With r2SCAN+rVV10 with HSE06 band edges, we obtain for Si vacancy in Ag2CdSiTeSe3 (space group Cm) (in the growth that favours it most) a defect formation energy with E_F halfway between the VBM and CBM of 1.84 eV.